First-principles data

[r2SCAN+rVV10] P6_3/mmc V2GaC (0001) on a P-4m2 HgCdTe2 (100) [zincblende (110)] substrate: shortest nearest-neighbour distance across the interface = 2.62 Å, dipole-induced potential shift at the interface = 0.566 eV
[r2SCAN+rVV10] R-3m Y2C (0001) on a P6_3/mmc MoS2 (0001) substrate: shortest nearest-neighbour distance across the interface = 2.68 Å, dipole-induced potential shift at the interface = -0.975 eV
[r2SCAN+rVV10] Pm-3m LaCd (111) on a Pbcn BiVO4 (010) substrate: shortest nearest-neighbour distance across the interface = 2.28 Å, dipole-induced potential shift at the interface = -2.32 eV
[r2SCAN+rVV10] Fm-3m VH2 (111) on a Cc Cu2SiSe3 (010) substrate: shortest nearest-neighbour distance across the interface = 1.69 Å, dipole-induced potential shift at the interface = -0.199 eV
[r2SCAN+rVV10] Fm-3m SrCl2 (111) on a Fd-3m Si (111) substrate: shortest nearest-neighbour distance across the interface = 2.28 Å
[r2SCAN+rVV10] Fm-3m TaC (100) on a Pnma BaH2 (011) substrate: shortest nearest-neighbour distance across the interface = 1.87 Å, dipole-induced potential shift at the interface = 1.47 eV
[r2SCAN+rVV10] P-6m2 MoC(10-11) on P4/nmm BiOF(001): shortest nearest-neighbour distance across the interface = 2.20 Å, dipole-induced potential shift at the interface = 0.65 eV
[r2SCAN+rVV10] Pm-3m HfRu (110) on a Pnma GdGaO3 (001) substrate: shortest nearest-neighbour distance across the interface = 2.03 Å, dipole-induced potential shift at the interface = 0.81 eV
[r2SCAN+rVV10] Pnma IrSi (011) on a P3_221 SiO2 (10-10) substrate: shortest nearest-neighbour distance across the interface = 1.63 Å
[r2SCAN+rVV10] Pbcn W2C (010) on a P4_12_12 TeO2 (100) substrate: shortest nearest-neighbour distance across the interface = 1.87 Å, dipole-induced potential shift at the interface = 0.356 eV
[r2SCAN+rVV10] Im-3m Cs (110) on a Pna2_1 ZnGeN2 (010) substrate: shortest nearest-neighbour distance across the interface = 2.85 Å, dipole-induced potential shift at the interface = -2.79 eV
[r2SCAN+rVV10] Fm-3m Pd (111) on a Fm-3m Rb2TeCl6 (111) substrate: shortest nearest-neighbour distance across the interface = 2.52 Å, dipole-induced potential shift at the interface = 1.04 eV
[r2SCAN+rVV10] Pm-3m HfRu (110) on a Pna2_1 BeSiN2 (010) substrate: shortest nearest-neighbour distance across the interface = 2.12 Å, dipole-induced potential shift at the interface = 0.38 eV
[r2SCAN+rVV10] P63mc PbI2(0001) on Fd-3m Si(111): shortest nearest-neighbour distance across the interface = 2.80 Å
[r2SCAN+rVV10] Fm-3m NbN (100) on a F-43m AlSb (100) substrate: shortest nearest-neighbour distance across the interface = 1.91 Å, dipole-induced potential shift at the interface = -1.57 eV
[r2SCAN+rVV10] Pm-3m LaSn3(100) on Fm-3m CaO(100): shortest nearest-neighbour distance across the interface = 2.58 Å, dipole-induced potential shift at the interface = 1.58 eV
[r2SCAN+rVV10] P4/mbm Nb3Si2 (111) on a P-3m1 Sm2O2S (01-11) substrate: shortest nearest-neighbour distance across the interface = 2.13 Å, dipole-induced potential shift at the interface = 1.49 eV
[r2SCAN+rVV10] P63/mcm Ti5Si3(10-10) on I-43d Bi4Ge3O12(110): shortest nearest-neighbour distance across the interface = 1.82 Å, dipole-induced potential shift at the interface = -0.473 eV
[r2SCAN+rVV10] Ccce AuSn4(001) on Fm-3m Rb2Se(111): shortest nearest-neighbour distance across the interface = 2.77 Å, dipole-induced potential shift at the interface = 2.61 eV
[r2SCAN+rVV10] Im-3m Ta(110) on R-3c LaAlO3(10-14): shortest nearest-neighbour distance across the interface = 1.98 Å, dipole-induced potential shift at the interface = 1.89 eV
[r2SCAN+rVV10] I4/mcm Hf2Ge (211) on a P2/c MgWO4 (010) substrate: shortest nearest-neighbour distance across the interface = 2.06 Å, dipole-induced potential shift at the interface = 0.732 eV
[r2SCAN+rVV10] P6_3/mmc Lu (0001) on a P2_1/c La2SiO5 (10-1) substrate: shortest nearest-neighbour distance across the interface = 2.14 Å, dipole-induced potential shift at the interface = 1.60 eV
[r2SCAN+rVV10] C2/m CuAl (001) on a Fm-3m CsH (100) substrate: shortest nearest-neighbour distance across the interface = 1.62 Å, dipole-induced potential shift at the interface = 3.20 eV
[r2SCAN+rVV10] I-4 Cu2ZnSnS4 (100) on a F-43m BeTe (100) substrate: shortest nearest-neighbour distance across the interface = 2.23 Å